Calculated properties

DFT-r2SCAN run on CeAg₂UO₂Se₂ [P4mm] finished: density of states at the Fermi level = 0.24 per eV per atom
DFT-r2SCAN run on La₂PdN₂ [I4/mmm] finished: lanthanum 5d occupation number per atom = 1.5, occupied La 5d band center relative to the valence band maximum = -2.19 eV, lanthanum 4f occupation number per atom = 0.2, occupied La 4f band center relative to the valence band maximum = -1.57 eV, palladium 4d occupation number per atom = 9.0, occupied Pd 4d band center relative to the valence band maximum = -2.57 eV
TASK run on Ce2HfN2S2 [I4/mmm] finished: density of states within about 0.2 eV of the Fermi energy = 0.991 states/eV per atom, degree of spin polarisation around E_F = 99.95 %, maximum local spin moment = 0.985 Bohr magnetons
HSEsol run on Na₂CuAs [Cmcm] finished: ε(0) = 13.8
DFT-r2SCAN run on Zr3Cu2 [I4/mmm], at 4 GPa finished: lowest zone-centre optic mode frequency (negative when imaginary) = 106.9 cm⁻¹
DFT-PBEsol run on CsRb₂InBr₄ [P2/m], uniaxially strained by +1.2% along [010] finished: average ε_∞ = 3.161, direction-averaged n(0) = 1.778
DFT-HSE06 run on MgHfCuZn [F4̄3m] (remark: doubtful: it includes the strain energy of another functional's geometry) finished: E_form = -0.13 eV per atom
DFT-r2SCAN run on Cd₂SeTe(110)/Zn interface finished: interface energy E_int = 0.46 J/m^2
DFT-r2SCAN run on Ca(BF4)2 [C2/c] finished: energy above hull (E_hull) = 34 meV/atom, cohesive energy E_c = 5.38 eV per atom, crystal density = 2.10 g/cc
DFT-PBEsol run on MgLaCo2Sb2 [P-3m1] finished: density of states within about 0.2 eV of the Fermi energy = 0.659 states/eV per atom, Voigt–Reuss–Hill shear modulus = 54.33 GPa, Young's modulus E in the Hill approximation = 137.6 GPa, elastic tensor component C11 = 187.0 GPa, elastic tensor component C12 = 56.88 GPa, elastic tensor component C13 = 67.56 GPa
DFT-r2SCAN run on Pt3GaB [P21/m] finished: average QTAIM atomic volume of Pt = 17.6 Å³, average QTAIM atomic volume of Ga = 11.8 Å³, average QTAIM atomic volume of B = 5.8 Å³
SCAN run on rock-salt TiC [Fm-3m] finished: density of states within about 0.4 eV of the Fermi energy = 0.141 states/eV per atom
DFT-r2SCAN run on BaMg₂Al₂N₄ [Cm] finished: constant-volume specific heat capacity at 298 K = 0.548 J g⁻¹ K⁻¹
DFT-r2SCAN run on Al₅P₂As₂Sb [R3m] finished: lowest zone-centre optic mode frequency (negative when imaginary) = 49.67 cm⁻¹
DFT-r2SCAN run on antifluorite Mg2Sn [Fm-3m] finished: average linear TEC at T = 100 K = 9.8 ppm/K, average linear TEC at T = 200 K = 14.4 ppm/K, average linear TEC at T = 300 K = 15.6 ppm/K, average linear TEC at T = 400 K = 16.1 ppm/K, average linear TEC at T = 500 K = 16.3 ppm/K, average linear TEC at T = 700 K = 16.6 ppm/K; vs expt.: linear thermal expansion coefficient 16 10⁻⁶/K (300 K)
r2SCAN+rVV10 run on Cs₃HIF [P2₁/m] finished: mean atomic volume = 37.6 Å³ per atom